Computed values

## Ba3MgNp2O9 in C2, #5
r2SCAN+U results
formation energy: -3.26 eV/atom

## Li2H3IO6 in P6_3, #173
r2SCAN+rVV10 results
formation energy: -1.16 eV/atom

## yttrium dicarbide in P6/mmm, #191
DFT (LDA) results
formation energy: 0.56 eV/atom
observed: YC2 (I4/mmm): formation enthalpy -26 kcal/mol (298.15 K)

## CsAlH4 in F-43m
DFT (r2SCAN) results
formation energy: -0.27 eV/atom
observed: CsAlH4 (phase not stated): formation enthalpy -0.285 eV/atom (298 K)

## C5H5BrClN in Pca2_1, #29
r2SCAN+rVV10 results
formation energy: -0.12 eV/atom

## VMoPt8 in P4/m
DFT-PBEsol results
formation energy: -0.33 eV/atom

## Ag2In2SeSTe2 in P1
SevenNet-0 (machine-learned potential) results
formation energy: -0.36 eV/atom

## CrSiS3 in R-3, #148
r2SCAN+rVV10 results
formation energy: -0.84 eV/atom

## YNi2GeAs in I4mm, #107
rSCAN results
remark: doubtful: it includes the strain energy of another functional's geometry
formation energy: -0.81 eV/atom

## BaNi5Ga3 in Cmcm, #63
DFT (r2SCAN) results
formation energy: -0.29 eV/atom

## AcSbS3 in P2_1/c, #14
r2SCAN+rVV10 results
formation energy: -1.47 eV/atom

## TiNb2VN4 in Pmm2, #25
r2SCAN+SOC results
formation energy: -1.40 eV/atom

## Sr2CaBN3 in P4/mmm, #123
DFT (r2SCAN) results
formation energy: -1.18 eV/atom

## K2Cd2PuTe4 in C2/m, #12
r2SCAN+rVV10 results
formation energy: -0.98 eV/atom

## La2YCu9 in R-3m, #166
DFT (r2SCAN) results
formation energy: -0.13 eV/atom

## CuZn2Ga in Pmmn, #59
DFT (r2SCAN) results
formation energy: -0.01 eV/atom

## rocksalt zirconium(IV) carbide
PET-OMATPES (a learned potential that was trained on r2SCAN), at its own relaxed structure and not DFT's results
formation energy: -1.02 eV/atom
observed: formation enthalpy -47.7 kcal/mol (298 K)

## Cr3Mn2Ga2 in R-3m, #166
DFT (r2SCAN) results
formation energy: -0.09 eV/atom

## Rh2BiSb in Amm2, #38
r2SCAN+rVV10 results
formation energy: -0.19 eV/atom

## Hf4ZrSTe9 in Cm, #8
vdW-DF3-opt2 results
remark: doubtful: it includes the strain energy of another functional's geometry
formation energy: -0.92 eV/atom

## Ti2Ni3As4 in P3m1, #156
r2SCAN+rVV10 results
formation energy: -0.56 eV/atom

## Al7VSi8O28 in P1, #1
DFT (r2SCAN) results
formation energy: -3.10 eV/atom

## Li3ZnGa in P2_1/m, #11
DFT (r2SCAN) results
formation energy: -0.27 eV/atom

## Ac2GaAlO6 in Fm-3m, #225
DFT (r2SCAN) results
formation energy: -3.28 eV/atom

## Pd2NiSi2 in P3m1, #156
GAM results
remark: doubtful: it relaxed to a cell whose proportions differ from the given one's by over 8%
formation energy: -0.01 eV/atom

## Zr3Ti2Bi3 in P6_3/mcm, #193
DFT (r2SCAN) results
formation energy: -0.32 eV/atom

## Cs2Sb2(O2)F10 in P2/m, #10
r2SCAN+rVV10 results
formation energy: -2.49 eV/atom

## MgCdZn2S4 in I-4, #82
DFT (r2SCAN) results
formation energy: -1.09 eV/atom

## CsTaCl6 in F-43m
DFT (LDA) results
formation energy: -2.02 eV/atom
observed: CsTaCl6 (phase not stated): formation enthalpy -1410 kJ/mol (single crystal, 298 K)

## CsVTe3 in C2221
DFT (r2SCAN) results
formation energy: -0.69 eV/atom

## K2AsOF5 in I4mm, #107
MS-PBEl results
formation energy: -2.27 eV/atom

## IrAg2Cu2Al5 in Cm, #8
hybrid DFT (HSE06) results
formation energy: -0.31 eV/atom